Simulation summary

Crystal, Space group, Theory, Remark, Result
rhombohedral PdGeO2, "R-3m, No. 166", GGA-PBEsol, -, "conventional cell volume (hexagonal axes, Z = 3) 144.4 Å³; volume per atom 12.03 Å³"
Pt5B4, P63/mmc, PET-OMat-S (machine-learned potential), -, conventional cell volume (18 atoms) 213.2 Å³; volume per atom 11.85 Å³
monoclinic Ti6IrPt5, "C2/m, No. 12", r²SCAN, -, conventional cell volume 366.7 Å³; number of formula units Z 2
orthorhombic ordered WS1.5Se0.5, "Pmc21, No. 26", GFN1-xTB (tight binding), -, conventional cell volume (12 atoms) 209.2 Å³
tetragonal In2BiAs, "I-42d, No. 122", r²SCAN, -, conventional cell volume 530.1 Å³; number of atoms in the cell 16; volume per atom 33.13 Å³
tetragonal BaSe3 (barium triselenide), "P-421m, No. 113", vdW-DF-cx, -, conventional cell volume (Z = 2) 219.0 Å³
Heusler Co2TiAl, "Fm-3m, No. 225", r²SCAN, -, conventional cell volume (16 atoms) 197.3 Å³
orthorhombic Cd3HgSe4, "Amm2, No. 38", Stillinger-Weber (force field), -, conventional cell volume 444.8 Å³; number of formula units Z 2
monoclinic Ba4CoAu, "C2/m, No. 12", r²SCAN, -, conventional cell volume 545.4 Å³; number of formula units Z 2
triclinic ordered AlP0.5Sb0.5, "P1, No. 1", GGA-PBEsol, -, conventional cell volume 392.3 Å³; number of atoms in the cell 16; volume per atom 24.52 Å³
rhombohedral Ru3Te2, "R32, No. 155", mBEEF, -, conventional cell volume (hexagonal axes) 285.1 Å³; number of atoms in the cell 15
triclinic Ba4RhAs, "P-1, No. 2", GGA-PBEsol, -, conventional cell volume (6 atoms) 279.2 Å³; volume per atom 46.53 Å³
pyrite-type platinum dinitride, -, r²SCAN, -, conventional cell volume 112.0 Å³; number of formula units Z 4
orthorhombic Ag2CuSn, "Pmm2, No. 25", r²SCAN, -, conventional cell volume 138.8 Å³; number of atoms in the cell 8
orthorhombic BN (boron nitride), "Fmm2, No. 42", GFN1-xTB (tight binding), -, conventional cell volume 74.28 Å³; number of formula units Z 4
monoclinic TiTa2W5, "Pm, No. 6", EAM (force field), -, conventional cell volume (Z = 1) 132.3 Å³
triclinic C16H14O2S, "P-1, No. 2", r2SCAN+rVV10, -, conventional cell volume 636.2 Å³; number of formula units Z 2; volume per atom 9.640 Å³
monoclinic KPt2AlO6, "C2/m, No. 12", r2SCAN+rVV10, -, conventional cell volume 292.6 Å³; number of formula units Z 2
tetragonal CaMnSi, "P4/nmm, No. 129", r²SCAN, -, conventional cell volume 124.3 Å³; number of formula units Z 2
tetragonal Ti2In, "I4/mmm, No. 139", HISS, -, conventional cell volume 107.9 Å³; number of atoms in the cell 6
trigonal La2Bi4O9, "P-3c1, No. 165", r²SCAN, -, conventional cell volume 502.5 Å³; number of formula units Z 2; volume per atom 16.75 Å³
hexagonal TaRhGa, "P-62m, No. 189", r2SCAN+rVV10, -, conventional cell volume (9 atoms) 135.6 Å³
Zr3CoC, Cmcm, r²SCAN, -, conventional cell volume (Z = 4) 334.8 Å³
rhombohedral MgAl2GeO6, "R3, No. 146", SevenNet-0+D3(BJ) (machine-learned potential), -, "conventional cell volume (hexagonal axes, Z = 3) 274.4 Å³"
tetragonal ordered CdS0.5Te0.5, "I-42d, No. 122", PET-OMat-S+D3(BJ) (machine-learned potential), -, conventional cell volume 473.5 Å³; number of atoms in the cell 16
hexagonal Ba5Mg18Si13, "P-62m, No. 189", r²SCAN, -, conventional cell volume 819.0 Å³; number of atoms in the cell 36
rhombohedral GaAlAsP, "R3m, No. 160", HSE, -, conventional cell volume (hexagonal axes) 259.9 Å³; number of formula units Z 3
hexagonal Cr6AlSiC4, "P-6m2, No. 187", GGA-PBE, doubtful, conventional cell volume 122.8 Å³; number of atoms in the cell 12
tetragonal SrCaLa4In2N2, "I4/mmm, No. 139", GGA-PBEsol, -, conventional cell volume 516.9 Å³; number of formula units Z 2; volume per atom 25.84 Å³
tetragonal Co2B (dicobalt boride), "I4/mcm, No. 140", GGA-PBEsol, -, conventional cell volume 100.3 Å³; number of atoms in the cell 12; volume per atom 8.361 Å³
monoclinic InGa6P4Sb3, "Cm, No. 8", HSE, -, conventional cell volume 684.1 Å³; number of atoms in the cell 28
rhombohedral YBiO3, "R-3, No. 148", WC, -, conventional cell volume (hexagonal axes) 463.4 Å³; number of formula units Z 6; volume per atom 15.45 Å³